Task: estimate the r2SCAN meta-GGA result for Ti3TaMn (C2/m).
Answer: bulk modulus B0 153 GPa

Q: What does r2SCAN meta-GGA give for CsNaTiF6 (Pbcm)?
A: The bulk modulus B0 is 32 GPa.

Q: What does r2SCAN+rVV10 give for Pb3CdTe4 (R-3m)?
A: The bulk modulus B0 is 48 GPa.

Q: What does r2SCAN meta-GGA give for Y2TiNbGe2 (P-4m2)?
A: The bulk modulus B0 is 99 GPa.

Q: What does r2SCAN meta-GGA give for Cd3Fe5Ga4S16 (P1)?
A: The bulk modulus B0 is 41 GPa.

Q: What does r2SCAN meta-GGA give for EuNi5In (R-3m)?
A: The bulk modulus B0 is 128 GPa.

Task: estimate the PET-MAD-S 1.6 (machine-learned potential) result for Ti6Pb2O (P-3m1).
Answer: bulk modulus B0 110 GPa

Q: What does r2SCAN meta-GGA give for Tc3P (I-42m)?
A: The bulk modulus B0 is 273 GPa.